DFT results

GW (G₀W₀@r2SCAN) gives BiScO$_3$ (bismuth scandium oxide) [C2/c, no. 15] a calculated least direct gap of 4.40 eV, a quasiparticle weight at valence top of 0.77, a quasiparticle weight at conduction bottom of 0.82, a calculated band gap with spin-orbit coupling of 3.96 eV and a calculated least direct gap with spin-orbit coupling of 4.12 eV. r2SCAN+U gives GaTaVO6 [P42nm] an electron effective mass of 14.00 m_e. DFT (r2SCAN) predicts that Sc2Rh4Ir2B [I4/mmm] has a volume of 14.1 Å³/atom. r2SCAN+rVV10 predicts that ZnGeP$_2$(100) grown on ZnSiAs$_2$(100), lattice match 3 has a shortest distance across of 2.28 Å. DFT (r2SCAN) gives Ca$_2$MgCu$_3$Ga$_4$ intermetallic [P$\bar{4}$m2, no. 115] a wavelength (dip in reflectance) of 690 nm and a reflectance (dip in reflectance) of 73 %. hybrid DFT (HSE06) predicts that a (10$\bar{1}$1)-oriented surface of rhombohedral SbI$_3$ [R$\bar{3}$, no. 148] (top layer I, then I and Sb, from the bulk band edges) has a surface ionization energy of 6.37 eV. r2SCAN with HSE06 band edges gives an As substitutional on Ge in SrMgGe (strontium magnesium germanide) [Pnma, no. 62] (in the growth regime where the defect forms most readily) (remark: further charges may be stable) a formation energy with Fermi level at valence band top (charge +1) of 0.10 eV and a formation energy with Fermi level at valence band top (charge 0) of 0.48 eV. DFT (r2SCAN) gives SrNi5B2 [Immm] an absorption of a small sphere in water (400 to 700 nm) of 17 μm²/μm³ and an absorption of a small sphere in water (700 to 1350 nm) of 4.0 μm²/μm³. DFT (r2SCAN) gives La3Ni4Ga2 [C2/m] (+0.8% biaxial strain in the (100) plane) a density of states within about 0.2 eV of the Fermi level of 0.742 states/eV per atom, an energy relative to the unstrained cell of 0.548 meV/atom and a mean in-plane stress, positive in tension of 0.682 GPa. r2SCAN+rVV10 gives C$_6$H$_7$BrN$_2$O$_2$ [Fdd2, no. 43] an energy above hull of 369 meV/atom, a cohesive energy of 4.59 eV/atom and a density of 1.93 g/cm³. r2SCAN+rVV10 gives GeAs$_2$Te$_4$ [Pnma, no. 62] an elastic constant (C44) of 0.6 GPa, an elastic constant (C55) of 15.6 GPa and an elastic constant (C66) of 32.2 GPa. hybrid DFT (HSE06) gives RbKNaSb (rubidium potassium sodium antimonide) [P6$_3$mc, no. 186] a formation energy of -0.48 eV/atom.